- As3Hg2Mo2PSe4 (space group Pm): DD-RSH-CAM with spin-orbit coupling theoretical excess of the least direct gap over the band gap by DD-RSH-CAM 0.05 eV